| Crystal | Space group | System | Functional | Remark | Result |
|---|---|---|---|---|---|
| hexagonal CuIn3Pt2Y3 | P-62m, no. 189 | - | r²SCAN | - | color coordinate L* 78; CIE 1976 a* coordinate -1; colour coordinate b* 4; metric chroma C*_ab 4 |
| orthorhombic Se2TeZn3 (130) surface | Imm2, no. 44 | - | r2SCAN+rVV10 | - | surface formation energy 0.64 J m⁻² |
| monoclinic hafnium dioxide | P21/c, no. 14 | Y incorporated on the Hf sublattice adjacent to Si incorporated on the Hf sublattice | PBE0 | some electrons of Si_Hf–Y_Hf(-2) may be the host's own; some electrons of Si_Hf–Y_Hf(-3) may be the host's own | (-2/-3) charge transition level above the VBM 5.62 eV |
| monoclinic Au6MgZr | C2/m, no. 12 | - | r²SCAN | - | interband part of Im ε(ω) at a photon energy of 0.5 eV 52; interband part of Im ε(ω) at a photon energy of 0.75 eV 43; interband part of Im ε(ω) at a photon energy of 1 eV 42; interband part of Im ε(ω) at a photon energy of 1.25 eV 46; interband part of Im ε(ω) at a photon energy of 1.5 eV 32; interband part of Im ε(ω) at a photon energy of 2 eV 21 |